Simulation summary

| compound | space group | method | ε1 at 633 nm | imaginary part of the dielectric constant at a wavelength of 633 nm |
|---|---|---|---|---|
| YCo2SnC | Cmcm | r2SCAN | 0.98 | 19 |
| Sr2Rh2Ge | Fdd2 | r2SCAN | 0.73 | 14 |
| Ta7Nb | I4/mmm | r2SCAN | -4.1 | 6.9 |
| LaYRh2In4 | Amm2 | r2SCAN | 3.0 | 19 |
| MgAu4 | Imma | r2SCAN | -14 | 7.1 |
| Y5BiTe4 | I4/mmm | r²SCAN+rVV10 | 1.0 | 4.0 |
| La3NiZn3 | Imm2 | r2SCAN | -7.0 | 17 |
| Sr2PtBr | P2_1/m | r²SCAN+rVV10 | 4.2 | 6.6 |